1. Rb2PtCd (Cmcm), (111) surface: r2SCAN surface energy 0.3 J/m2
2. ZrMoO4 (1 1 0) surface (Cmmm): r2SCAN surface energy 1.3 J/m2
3. MgNbCo2 (P4/mmm), (110) surface, 4.3 Å film: PBEsol surface energy 1.8 J/m2
4. Ag2Cu3 (R-3m), (10-11) surface, 9.4 Å film: r2SCAN surface energy 1.1 J/m2